compound; symmetry; case; functional; remark; result
amorphous SiO2-K2O-Na2O (molar ratio 66.7:19.3:14); -; -; r2SCAN+rVV10; a learned potential made the glass; mass density 2.37 g/cc
Mo2WH3; Cmcm, No. 63; -; PBEsol; -; calculated bandgap 0.00 eV
Ba3In2O5Se; P4/mmm, No. 123; valence-band holes; HSE06 with spin–orbit coupling; -; maximum PF/τ at room temperature with a Seebeck coefficient of at least 100 μV/K in magnitude 4.5 ×10¹⁰ W/(m K² s)
Ba3PdBi; P21/m, No. 11; -; r2SCAN+rVV10; -; "mean net atomic charge of Ba from Bader analysis 1.11 e; mean net atomic charge of Pd from Bader analysis -1.52 e; mean net atomic charge of Bi from Bader analysis -1.82 e"